r²SCAN run on PrCuGa3 (I4mm) finished: nearest neighbours (Cu–Ga) = 2.39 Å, nearest neighbours (Pr–Ga) = 3.14 Å
r²SCAN run on Ta2NbRh (P4_2/mmc) finished: nearest neighbours (Nb–Nb) = 2.55 Å, nearest neighbours (Ta–Ta) = 2.57 Å, nearest neighbours (Ta–Rh) = 2.86 Å